DFT results

Calculations on the Ga$_{In}^{0}$ defect (site 3 of 3) in trigonal ordered In$_{0.5}$Ga$_{0.5}$Se$_{0.5}$Te$_{0.5}$ (P3m1, #156) (36-atom cell) with r2SCAN+D3(BJ) yield an average outward relaxation of the first-neighbor shell around the defect of -0.158 Å and a maximum host-atom displacement Δr$_{max}$ of 0.164 Å.

Calculations on the V$_{Sn}^{0}$ defect in tetragonal MgLa$_9$Sn$_2$ (P4/mmm, #123) (24-atom cell) with r2SCAN yield an average outward relaxation of the first-neighbor shell around the defect of 0.042 Å and a maximum host-atom displacement Δr$_{max}$ of 0.095 Å.

With r2SCAN, we obtain for a neutral Ge-on-Ru antisite in WRu3Ge4 (R3) (32-atom cell) an average outward relaxation of the first-neighbor shell around the defect of 0.040 Å and a maximum host-atom displacement Δr$_{max}$ of 0.309 Å.

Calculations on the V$_{In}^{0}$ defect (next to 4 As) in monoclinic In$_2$Ga$_4$As$_5$Sb (Pm, #6) (24-atom cell) with r2SCAN yield an average outward relaxation of the first-neighbor shell around the defect of -0.220 Å and a maximum host-atom displacement Δr$_{max}$ of 0.260 Å.

Calculations on the Fe$_{V}^{0}$ defect in rhombohedral Ti$_2$V$_3$Fe (R-3m, #166) (24-atom cell) with r2SCAN yield an average outward relaxation of the first-neighbor shell around the defect of -0.026 Å and a maximum host-atom displacement Δr$_{max}$ of 0.066 Å.

Calculations on the Ni$_{Mo}^{0}$ defect in cubic MoNi$_7$ (Fm-3m, #225) (32-atom cell) with r2SCAN yield an average outward relaxation of the first-neighbor shell around the defect of -0.018 Å and a maximum host-atom displacement Δr$_{max}$ of 0.018 Å.